Calculated properties

Q: What does DFT (PBEsol) give for tetragonal PtCuCaSi2 in I-4m2 (+2.4% (001) biaxial strain) (remark: without LO-TO splitting)?
A: The top optical phonon is 403 cm⁻¹.

Task: estimate the DFT (r2SCAN) result for tetragonal La2CaGeN in P4/mmm (remark: without LO-TO splitting).
Answer: top optical phonon 338 cm⁻¹